DFT results

Ni7 Pd3 (space group No. 12) by DFT-r2SCAN -> volume 12 A^3/atom
Ga2 Pd1 Sr1 Zn1 (space group No. 119) by DFT-r2SCAN -> stiffness matrix element C11 114 GPa, stiffness matrix element C13 64.1 GPa, stiffness matrix element C33 83.5 GPa, stiffness matrix element C66 17.2 GPa